Computed values

compound & symmetry & system & theory & remark & result \\
\hline
ilmenite-type MgSiO$_{3}$ & - & substitutional aluminum impurity at the silicon site (Al$_{Si}$) & r2SCAN with HSE06 band edges & further charges may be stable & full width at half maximum of the emission band at 300 K for electron capture at charge 0 0.84 eV \\
NbRuN & No. 129 & - & r2SCAN+SOC & - & mean atomic volume 12.0 A^3/atom \\